Calculated properties

1. FeCrWO6 (Cmmm): PBE unit-cell volume 383.4 Å³, number of formula units Z 4, volume per atom 10.65 Å³
2. Al₃As₂GaP₂ (Amm2): vdW-DF3-opt2 unit-cell volume 349.9 Å³, number of formula units Z 2
3. NiO₄Ta (P2/c): r2SCAN unit-cell volume 123.5 Å³, number of formula units Z 2
4. BInNb₂ (P6₃/mmc): r2SCAN unit-cell volume 132.2 Å³, number of atoms in the cell 8
5. N₆Ti₂VW₃ (Imm2): r2SCAN unit-cell volume (24 atoms) 232.7 Å³
6. Rb2ThBr2I4 (C2/m): PBEsol unit-cell volume 766.6 Å³, number of formula units Z 2
7. Mg₃O₅Zn₂ (Cmc2₁): r2SCAN unit-cell volume 472.4 Å³, number of formula units Z 4, volume per atom 11.81 Å³
8. GaAl5P6 (Cm): PET-MAD-S 1.6 (machine-learned potential) unit-cell volume 491.5 Å³, number of formula units Z 2